Computed values

| Crystal | Symmetry | Theory | Result |
|---|---|---|---|
| PuHgAgO5 | C2/c | r2SCAN | computed least direct gap 0.88 eV; computed band gap with spin-orbit coupling 0.60 eV |
| C13H14Cl2CoN2 | Imm2 | r²SCAN+rVV10 | gap slope with pressure -96.8 meV/GPa; computed gap slope with log volume 1.46 eV; computed least direct gap slope with log volume 0.88 eV; log moment slope with log volume 0.03; hydrostatic bulk modulus 15.1 GPa |
| SnZn3Cu2Ni2 | Pn-3m | r2SCAN | shear modulus 41 GPa; Young's modulus 112 GPa |
| Sr2ScAlSe5 | Cmc21 | r²SCAN with spin–orbit coupling | undoped Seebeck coefficient (a, 900 K) -706 μV/K; undoped Seebeck coefficient (b, 900 K) 847 μV/K; undoped Seebeck coefficient (c, 900 K) -548 μV/K |